Simulation summary

According to vdW-DF-cx, BiSe2Cl4 (P-1) has a harmonic mean of the directional hole effective masses of 1.328 m₀.
At the MGGAC level, HfIn2F8 (C2/m) shows a harmonic mean of the directional hole effective masses of 1.671 m₀.
At the r²SCAN level, InCuTiCl6 (P312) shows a harmonic mean of the directional hole effective masses of 1.163 m₀.
At the GGA-PBEsol level, InAl2GaSb4 (I-4) shows a harmonic mean of the directional hole effective masses of 0.100 m₀, an isotropic shear modulus μ (Hill approximation) of 27.17 GPa, an isotropic Young's modulus in the Voigt–Reuss–Hill (VRH) scheme of 69.08 GPa, a maximum zone-centre phonon frequency ω_max of the modelled cell of 317.6 cm^-1, a mixing enthalpy with respect to I-42m InAl3Sb4 and I-42m InGa3Sb4 of 2.711 meV per atom and a ν (Hill average) of 0.271.
According to r²SCAN, Zn2Hg2SeTe3 (Pmm2) has a harmonic mean of the directional hole effective masses of 0.080 m₀ and a maximum zone-centre phonon frequency ω_max of the modelled cell of 176.8 cm^-1.
According to LDA, CsRbBi2F8 (C2) (remark: doubtful) has a harmonic mean of the directional hole effective masses of 2.182 m₀.
At the GLLB-SC level, Sr4As2ClBr (P2/m) shows a harmonic mean of the directional hole effective masses of 0.844 m₀.
According to r²SCAN, Li4SO3H4 (Pm) has a harmonic mean of the directional hole effective masses of 1.236 m₀ and a maximum zone-centre phonon frequency ω_max of the modelled cell of 3722 cm^-1.
At the MS-PBEl level, CO2 (C222_1) (remark: doubtful) shows a harmonic mean of the directional hole effective masses of 2.433 m₀.
At the r2SCAN+D3(BJ) level, a nanosheet of Bi2O2ClBr (P4mm) (2 layers) (remark: doubtful) shows a harmonic mean of the directional hole effective masses of 1.083 m₀.
At the r2SCAN+SOC level, Lu8O8H7F (R3m) (at 15 GPa) shows a harmonic mean of the directional hole effective masses of 1.340 m₀.
According to r²SCAN, LiTaO3 (Fd-3m) has a harmonic mean of the directional hole effective masses of 1.308 m₀.
According to r²SCAN, LuCuO3 (Pbcm) (+0.75% shear strain between [010] and [001]) has a harmonic mean of the directional hole effective masses of 1.142 m₀, a median optical excitation energy of 2.829 eV, a strain energy per atom of 0.132 meV per atom and a σ_shear of 0.491 GPa.
According to MGGAC, In3AlGaP2As3 (Pm) has a harmonic mean of the directional hole effective masses of 0.253 m₀.
At the r²SCAN level, BiSbO3 (Pna2_1) shows a harmonic mean of the directional hole effective masses of 1.249 m₀, a maximum zone-centre phonon frequency ω_max of the modelled cell of 667.6 cm^-1 and a mixing enthalpy with respect to Pccn Bi2O3 and Pccn Sb2O3 of -14.88 meV per atom.
According to WC, CsBiS2 (R-3m) has a harmonic mean of the directional hole effective masses of 0.804 m₀.
According to r²SCAN, AlIn2GaP3Sb (Pm) has a harmonic mean of the directional hole effective masses of 0.178 m₀, an isotropic shear modulus μ (Hill approximation) of 37.58 GPa, an isotropic Young's modulus in the Voigt–Reuss–Hill (VRH) scheme of 95.26 GPa, a mixing enthalpy with respect to Amm2 In3GaP3Sb and Amm2 Al3GaP3Sb of 5.496 meV per atom, a ν (Hill average) of 0.268 and an empirical Vickers hardness estimate of 5.675 GPa.
At the r²SCAN level, In2ZnHfN4 (Pm) shows a harmonic mean of the directional hole effective masses of 0.429 m₀.
According to vdW-DF2, K2MgGeSeS3 (Cm) (remark: doubtful) has a harmonic mean of the directional hole effective masses of 1.031 m₀.
According to TASK, a nanosheet of InAlSe3 (R3m) (1 layer) has a harmonic mean of the directional hole effective masses of 0.499 m₀.
According to r2SCAN+D4, KAgCdS2 (P2/c) has a harmonic mean of the directional hole effective masses of 1.045 m₀.
According to SCAN, SrNaN (I4mm) has a harmonic mean of the directional hole effective masses of 0.681 m₀.
According to r2SCAN+D3(BJ)-ATM, LaYIn2O6 (Pmn2_1) has a harmonic mean of the directional hole effective masses of 1.111 m₀.
At the r²SCAN level, Na2MnS2 (Ibam) (remark: not the ground state) shows a harmonic mean of the directional hole effective masses of 0.938 m₀, an isotropic shear modulus μ (Hill approximation) of 13.98 GPa, an isotropic Young's modulus in the Voigt–Reuss–Hill (VRH) scheme of 36.78 GPa, a maximum spin magnetic moment on a single atom of 4.321 Bohr magnetons, a ν (Hill average) of 0.316 and a longitudinal sound speed in the polycrystalline material of 4.562 km s⁻¹.